Crystal & Symmetry & Method & Remark & Result \\
\hline
orthorhombic B4N3P & Imm2 & GFN1-xTB (tight binding) & - & cell volume (16 atoms) 163.9 Å³ \\
orthorhombic SrMg2Ti2O7 & Imm2 & DFT-r2SCAN & - & cell volume 266.3 Å³; number of formula units Z 2 \\
monoclinic Ag5Al6 & C2/m & DFT-r2SCAN & - & cell volume 362.3 Å³; number of formula units Z 2 \\
monoclinic LiVMoO6 & P21/m & r2SCAN+rVV10 & - & cell volume 206.1 Å³; number of atoms in the cell 18 \\
trigonal CeThNi2Ge2 & P-3m1 & DFT-r2SCAN & - & cell volume 118.1 Å³; number of formula units Z 1 \\
orthorhombic PrPdGa & Pnma & DFT-PBEsol & - & cell volume 237.4 Å³; number of atoms in the cell 12 \\
monoclinic ordered Ge0.5Si2.5N4 & Pm & SevenNet-0 (machine-learned potential) & - & cell volume (14 atoms) 153.1 Å³; volume per atom 10.94 Å³ \\
triclinic Na3BiCdO5 & P-1 & DFT-r2SCAN & - & cell volume 258.8 Å³; number of formula units Z 2 \\
orthorhombic tridymite (SiO2) & C2221 & DFT-r2SCAN & - & cell volume 357.1 Å³; number of atoms in the cell 24 \\
rhombohedral CsAsF6 & R-3m & DFT-PBEsol & doubtful & cell volume (hexagonal axes, 24 atoms) 436.4 Å³ \\
tetragonal ScBi7O4S8 & I4mm & r2SCAN+D3(BJ) & - & cell volume 850.7 Å³; number of atoms in the cell 40 \\
monoclinic In2O3 & C2/m & PET-OMAD-S (machine-learned potential) & - & cell volume 368.6 Å³; number of atoms in the cell 30 \\